DFT results

compound, space group, functional, result
LuAP (LuAP) (LuAlO3), -, r²SCAN, "constant-volume heat capacity (Cv, 50 K) 11.5 J/(mol K); constant-volume heat capacity (Cv, 100 K) 29.5 J/(mol K); constant-volume heat capacity (Cv, 200 K) 67.0 J/(mol K); constant-volume heat capacity (Cv, 298 K) 90.0 J/(mol K); constant-volume heat capacity (Cv, 600 K) 114.0 J/(mol K); constant-volume heat capacity (Cv, 1000 K) 120.5 J/(mol K)"
Co5FeS8, F-43m, r²SCAN, lattice vibrational entropy at 50 K 13 J/(mol K); lattice vibrational entropy at 100 K 63 J/(mol K); lattice vibrational entropy at 200 K 197 J/(mol K); lattice vibrational entropy at 298 K 309 J/(mol K); lattice vibrational entropy at 600 K 535 J/(mol K); lattice vibrational entropy at 1000 K 708 J/(mol K)
MoN, R3m, PBEsol+DMFT, Sommerfeld coefficient 1.982 mJ/(mol K²)
Sr2Rh3PdSb4, P-4m2, r²SCAN, energy above hull (E_hull) 10 meV per atom; cohesive energy 4.21 eV per atom; D(EF) 0.51 per eV per atom; Sommerfeld parameter γ from the bare DOS at EF 12.0 mJ/(mol K²); density ρ 7.98 g/cm³; formation energy with SOC -0.789 eV per atom